{"formula": "MgInAlTe4", "sg": "I-4", "case": "silicon incorporated on the aluminum sublattice, growth conditions most conducive to defect formation", "xc": "r2SCAN+rVV10 with HSE06 band edges", "E_form at the VBM (q = +1) [eV]": -0.38, "E_form at the VBM (q = -1) [eV]": 3.22}
{"formula": "quartz-type BAsO4", "sg": "P3121", "case": "Cl on O's site, site 6c at 0.13 0.72 0.29, in the growth that favours it most", "xc": "r2SCAN with HSE06 band edges", "E_form at the VBM (q = +1) [eV]": -0.21, "E_form at the VBM (q = 0) [eV]": 4.29, "E_form at the VBM (q = -1) [eV]": 7.84}